DFT results

SrIrPd2Al4 (R-3m), Ir-193 Moessbauer spectrometry; r²SCAN; Ir isomer shift relative to Ir metal: 0.17 mm/s
IrPtCuGa (F-43m), Ir-193 Moessbauer spectrometry; r²SCAN; Ir isomer shift relative to Ir metal: -1.38 mm/s; Mössbauer quadrupole splitting of iridium: 0.00 mm/s
Sc2IrSi2 (P4/mbm), Ir-193 Moessbauer spectrometry; r²SCAN; Ir isomer shift relative to Ir metal: 0.20 mm/s
Hf2IrGa2 (P4/mnc), Ir-193 Moessbauer spectrometry; r²SCAN; Ir isomer shift relative to Ir metal: -0.15 mm/s
YScIrO6 (P-31c), Ir-193 Moessbauer spectrometry; r²SCAN; Ir isomer shift relative to Ir metal: 0.84 mm/s
W2RhIr (Pmm2), Ir-193 Moessbauer spectrometry; r²SCAN; Ir isomer shift relative to Ir metal: 1.04 mm/s
MgNi2IrO6 (R3), Ir-193 Moessbauer spectrometry; r²SCAN; Ir isomer shift relative to Ir metal: 0.35 mm/s
RhIrPt2 (I-4m2), Ir-193 Moessbauer spectrometry; r²SCAN; Ir isomer shift relative to Ir metal: -0.28 mm/s
Zr4IrSi (P4/mcc), 193Ir Mössbauer spectrum; r²SCAN; Ir isomer shift relative to Ir metal: 2.32 mm/s
Ir4Al (I4/m), Ir-193 Moessbauer spectrometry; r²SCAN; Ir isomer shift relative to Ir metal: -0.01 mm/s
Ni2RhIr (Pmm2), Ir-193 Moessbauer spectrometry; r²SCAN; Ir isomer shift relative to Ir metal: 0.84 mm/s
Sr3Ir4Sn13 (Pm-3n), Ir-193 Moessbauer spectrometry; r²SCAN; Ir isomer shift relative to Ir metal: -0.66 mm/s